Computed values

According to DFT-r2SCAN, rhombohedral ZnInP [R-3m] has a free-carrier plasma energy without interband screening of 3.79 eV, a lowest unscreened intraband plasma energy over electric-field directions of 3.13 eV, an energy of the lowest-lying plasmon of 0.85 eV, an above-plasmon transparency window width of 0.00 eV, a fraction of incident sunlight absorbed by an opaque specimen of 47 % and a visible light transmittance of a 10 nm film of 16 %.
At the DFT-r2SCAN level, Hf3Cu4Ge2 [P-62m] shows a free-carrier plasma energy without interband screening of 2.42 eV, an energy of the lowest-lying plasmon of 17.01 eV, a fraction of incident sunlight absorbed by an opaque specimen of 49 %, a visible light transmittance of a 10 nm film of 21 %, a hyperbolic bandwidth of 0.00 eV and an average interband ε₂ between 800 and 2500 nm of 26.
At the DFT-r2SCAN level, Fe4Rh5Pt [P4/mmm] shows a free-carrier plasma energy without interband screening of 5.04 eV, a lowest unscreened intraband plasma energy over electric-field directions of 3.83 eV, an energy of the lowest-lying plasmon of 19.90 eV, a fraction of incident sunlight absorbed by an opaque specimen of 37 %, a visible light transmittance of a 10 nm film of 16 % and a hyperbolic bandwidth of 0.00 eV.
At the DFT-r2SCAN level, rhombohedral Fe4CoGa2 [R-3m] shows a free-carrier plasma energy without interband screening of 6.07 eV, a lowest unscreened intraband plasma energy over electric-field directions of 5.63 eV, an energy of the lowest-lying plasmon of 16.76 eV, a localised surface plasmon Q factor (−ε1/ε2) for 633 nm light of 0.20, a fraction of incident sunlight absorbed by an opaque specimen of 39 % and a visible light transmittance of a 10 nm film of 28 %.
At the DFT-r2SCAN level, Zr3Zn2In [P4/mmm] shows a free-carrier plasma energy without interband screening of 3.43 eV, a lowest unscreened intraband plasma energy over electric-field directions of 2.83 eV, an energy of the lowest-lying plasmon of 14.59 eV, a fraction of incident sunlight absorbed by an opaque specimen of 44 %, a visible light transmittance of a 10 nm film of 27 % and a hyperbolic bandwidth of 0.00 eV.
According to DFT-r2SCAN, ScMgRh4In2 [P4/mmm] has a free-carrier plasma energy without interband screening of 3.81 eV, an energy of the lowest-lying plasmon of 13.50 eV, a localised surface plasmon Q factor (−ε1/ε2) for 633 nm light of 0.06, a fraction of incident sunlight absorbed by an opaque specimen of 45 %, a visible light transmittance of a 10 nm film of 27 % and a hyperbolic bandwidth of 0.00 eV.
At the DFT-r2SCAN level, tetragonal Mg2Rh2Si [P4/mbm] shows a free-carrier plasma energy without interband screening of 4.90 eV, a lowest unscreened intraband plasma energy over electric-field directions of 3.78 eV, an energy of the lowest-lying plasmon of 9.22 eV, a fraction of incident sunlight absorbed by an opaque specimen of 47 %, a visible light transmittance of a 10 nm film of 31 % and a hyperbolic bandwidth of 0.51 eV.
At the DFT-r2SCAN level, monoclinic Mg3PdIn [C2/m] shows a free-carrier plasma energy without interband screening of 5.03 eV, a lowest unscreened intraband plasma energy over electric-field directions of 4.23 eV, an energy of the lowest-lying plasmon of 11.29 eV, a localised surface plasmon Q factor (−ε1/ε2) for 633 nm light of 0.37, a fraction of incident sunlight absorbed by an opaque specimen of 30 % and a visible light transmittance of a 10 nm film of 19 %.
According to DFT-r2SCAN, orthorhombic NbVIrPt [Pmmm] has a free-carrier plasma energy without interband screening of 4.85 eV, a lowest unscreened intraband plasma energy over electric-field directions of 4.66 eV, an energy of the lowest-lying plasmon of 13.11 eV, a fraction of incident sunlight absorbed by an opaque specimen of 39 %, a visible light transmittance of a 10 nm film of 13 % and a hyperbolic bandwidth of 0.00 eV.
At the DFT-r2SCAN level, tetragonal NbS [I4_1md] shows a free-carrier plasma energy without interband screening of 4.90 eV, a lowest unscreened intraband plasma energy over electric-field directions of 3.86 eV, an energy of the lowest-lying plasmon of 22.01 eV, a fraction of incident sunlight absorbed by an opaque specimen of 42 %, a visible light transmittance of a 10 nm film of 22 % and a hyperbolic bandwidth of 0.00 eV.
According to r2SCAN+rVV10, tetragonal Ba2Au3ZnBi4 [P-4m2] has a free-carrier plasma energy without interband screening of 3.59 eV, a lowest unscreened intraband plasma energy over electric-field directions of 1.34 eV, an energy of the lowest-lying plasmon of 10.72 eV, a fraction of incident sunlight absorbed by an opaque specimen of 44 %, a visible light transmittance of a 10 nm film of 26 % and a hyperbolic bandwidth of 0.13 eV.
At the DFT-r2SCAN level, cubic ScTiZn2 [Fm-3m] shows a free-carrier plasma energy without interband screening of 3.18 eV, an energy of the lowest-lying plasmon of 14.15 eV, a localised surface plasmon Q factor (−ε1/ε2) for 633 nm light of 0.09, a fraction of incident sunlight absorbed by an opaque specimen of 48 %, a visible light transmittance of a 10 nm film of 33 % and an average interband ε₂ between 800 and 2500 nm of 23.
According to DFT-r2SCAN, trigonal ScTiSnC [P-3m1] has a free-carrier plasma energy without interband screening of 3.68 eV, a lowest unscreened intraband plasma energy over electric-field directions of 1.83 eV, an energy of the lowest-lying plasmon of 14.87 eV, a fraction of incident sunlight absorbed by an opaque specimen of 47 %, a visible light transmittance of a 10 nm film of 26 % and a hyperbolic bandwidth of 0.00 eV.
At the DFT-r2SCAN level, Ni3InSn5 [P6/mmm] shows a free-carrier plasma energy without interband screening of 5.44 eV, a lowest unscreened intraband plasma energy over electric-field directions of 4.95 eV, an energy of the lowest-lying plasmon of 14.12 eV, a localised surface plasmon Q factor (−ε1/ε2) for 633 nm light of 0.74, a fraction of incident sunlight absorbed by an opaque specimen of 29 % and a visible light transmittance of a 10 nm film of 21 %.
At the DFT-r2SCAN level, LaNiPtSn2 [P21/m] shows a free-carrier plasma energy without interband screening of 4.07 eV, a lowest unscreened intraband plasma energy over electric-field directions of 2.96 eV, an energy of the lowest-lying plasmon of 12.98 eV, a localised surface plasmon Q factor (−ε1/ε2) for 633 nm light of 0.14, a fraction of incident sunlight absorbed by an opaque specimen of 44 % and a visible light transmittance of a 10 nm film of 35 %.
At the DFT-r2SCAN level, orthorhombic BaSr2Al2Sn2 [Immm] shows a free-carrier plasma energy without interband screening of 2.19 eV, a lowest unscreened intraband plasma energy over electric-field directions of 0.78 eV, an energy of the lowest-lying plasmon of 0.63 eV, an interband absorption edge of 0.77 eV, an above-plasmon transparency window width of 0.14 eV and a fraction of incident sunlight absorbed by an opaque specimen of 58 %.
At the DFT-r2SCAN level, cubic ZrCo2Zn [Fm-3m] shows a free-carrier plasma energy without interband screening of 3.32 eV, an energy of the lowest-lying plasmon of 15.37 eV, a fraction of incident sunlight absorbed by an opaque specimen of 43 %, a visible light transmittance of a 10 nm film of 22 % and an average interband ε₂ between 800 and 2500 nm of 36.
According to DFT-r2SCAN, tetragonal Mg5Cu3 [P4/mmm] has a free-carrier plasma energy without interband screening of 7.48 eV, a lowest unscreened intraband plasma energy over electric-field directions of 7.09 eV, an energy of the lowest-lying plasmon of 11.90 eV, a localised surface plasmon Q factor (−ε1/ε2) for 633 nm light of 1.4, a fraction of incident sunlight absorbed by an opaque specimen of 19 % and a visible light transmittance of a 10 nm film of 21 %.
According to r2SCAN+rVV10, tetragonal LaRuSb2 [P4/nmm] has a free-carrier plasma energy without interband screening of 3.93 eV, a lowest unscreened intraband plasma energy over electric-field directions of 2.17 eV, an energy of the lowest-lying plasmon of 15.46 eV, a localised surface plasmon Q factor (−ε1/ε2) for 633 nm light of 0.36, a fraction of incident sunlight absorbed by an opaque specimen of 44 % and a visible light transmittance of a 10 nm film of 36 %.
At the DFT-r2SCAN level, cubic MnNi2Zn [Fm-3m] shows a free-carrier plasma energy without interband screening of 6.46 eV, an energy of the lowest-lying plasmon of 14.79 eV, a localised surface plasmon Q factor (−ε1/ε2) for 633 nm light of 0.26, a fraction of incident sunlight absorbed by an opaque specimen of 38 %, a visible light transmittance of a 10 nm film of 31 % and an average interband ε₂ between 800 and 2500 nm of 17.
At the r2SCAN+rVV10 level, tetragonal LaInSb2 [P4/mmm] shows a free-carrier plasma energy without interband screening of 7.03 eV, a lowest unscreened intraband plasma energy over electric-field directions of 5.49 eV, an energy of the lowest-lying plasmon of 13.76 eV, a localised surface plasmon Q factor (−ε1/ε2) for 633 nm light of 0.84, a fraction of incident sunlight absorbed by an opaque specimen of 27 % and a visible light transmittance of a 10 nm film of 32 %.
According to DFT-r2SCAN, BaPd4Si12 [Im-3] has a free-carrier plasma energy without interband screening of 3.89 eV, an energy of the lowest-lying plasmon of 15.74 eV, a fraction of incident sunlight absorbed by an opaque specimen of 36 %, a visible light transmittance of a 10 nm film of 22 % and an average interband ε₂ between 800 and 2500 nm of 51.
At the DFT-r2SCAN level, Ni2CuAuN [P4/mmm] shows a free-carrier plasma energy without interband screening of 3.63 eV, a lowest unscreened intraband plasma energy over electric-field directions of 2.48 eV, a fraction of incident sunlight absorbed by an opaque specimen of 50 %, a visible light transmittance of a 10 nm film of 28 %, a hyperbolic bandwidth of 0.00 eV and an average interband ε₂ between 800 and 2500 nm of 22.
At the DFT-r2SCAN level, monoclinic Ca4Cu2Ga3 [C2/m] shows a free-carrier plasma energy without interband screening of 3.49 eV, a lowest unscreened intraband plasma energy over electric-field directions of 2.90 eV, an energy of the lowest-lying plasmon of 11.77 eV, a localised surface plasmon Q factor (−ε1/ε2) for 633 nm light of 0.81, a fraction of incident sunlight absorbed by an opaque specimen of 35 % and a visible light transmittance of a 10 nm film of 38 %.
According to DFT-r2SCAN, orthorhombic HfZr2NiAu2Al3 [Amm2] has a free-carrier plasma energy without interband screening of 2.36 eV, a lowest unscreened intraband plasma energy over electric-field directions of 1.55 eV, an energy of the lowest-lying plasmon of 15.80 eV, a fraction of incident sunlight absorbed by an opaque specimen of 44 %, a visible light transmittance of a 10 nm film of 22 % and a hyperbolic bandwidth of 0.00 eV.
According to DFT-r2SCAN, monoclinic Sc6As2PS3 [C2/m] has a free-carrier plasma energy without interband screening of 4.47 eV, a lowest unscreened intraband plasma energy over electric-field directions of 4.10 eV, an energy of the lowest-lying plasmon of 18.57 eV, a fraction of incident sunlight absorbed by an opaque specimen of 55 %, a visible light transmittance of a 10 nm film of 55 % and a hyperbolic bandwidth of 0.00 eV.
According to DFT-r2SCAN, monoclinic Cu5P [C2/m] has a free-carrier plasma energy without interband screening of 6.35 eV, a lowest unscreened intraband plasma energy over electric-field directions of 5.46 eV, an energy of the lowest-lying plasmon of 16.94 eV, a localised surface plasmon Q factor (−ε1/ε2) for 633 nm light of 0.54, a fraction of incident sunlight absorbed by an opaque specimen of 32 % and a visible light transmittance of a 10 nm film of 22 %.
At the DFT-r2SCAN level, Ca2YPd2 [P4/mbm] shows a free-carrier plasma energy without interband screening of 2.80 eV, a lowest unscreened intraband plasma energy over electric-field directions of 2.58 eV, an energy of the lowest-lying plasmon of 9.76 eV, a localised surface plasmon Q factor (−ε1/ε2) for 633 nm light of 0.28, a fraction of incident sunlight absorbed by an opaque specimen of 43 % and a visible light transmittance of a 10 nm film of 36 %.
At the DFT-r2SCAN level, tetragonal TiW4Si10 [I4/mmm] shows a free-carrier plasma energy without interband screening of 3.10 eV, a lowest unscreened intraband plasma energy over electric-field directions of 1.28 eV, a fraction of incident sunlight absorbed by an opaque specimen of 54 %, a visible light transmittance of a 10 nm film of 24 %, a hyperbolic bandwidth of 0.00 eV and an average interband ε₂ between 800 and 2500 nm of 16.
At the DFT-r2SCAN level, tetragonal VGe2 [I4/mmm] shows a free-carrier plasma energy without interband screening of 4.72 eV, a lowest unscreened intraband plasma energy over electric-field directions of 3.93 eV, an energy of the lowest-lying plasmon of 19.45 eV, a fraction of incident sunlight absorbed by an opaque specimen of 45 %, a visible light transmittance of a 10 nm film of 15 % and a hyperbolic bandwidth of 0.00 eV.
At the DFT-r2SCAN level, hexagonal DyPdTl [P-62m] shows a free-carrier plasma energy without interband screening of 3.63 eV, a lowest unscreened intraband plasma energy over electric-field directions of 2.77 eV, an energy of the lowest-lying plasmon of 11.45 eV, a fraction of incident sunlight absorbed by an opaque specimen of 44 %, a visible light transmittance of a 10 nm film of 24 % and a hyperbolic bandwidth of 0.00 eV.
At the DFT-r2SCAN level, hexagonal HfAlB4 [P6/mmm] shows a free-carrier plasma energy without interband screening of 5.69 eV, a lowest unscreened intraband plasma energy over electric-field directions of 5.62 eV, a fraction of incident sunlight absorbed by an opaque specimen of 48 %, a visible light transmittance of a 10 nm film of 36 %, a hyperbolic bandwidth of 0.00 eV and an average interband ε₂ between 800 and 2500 nm of 12.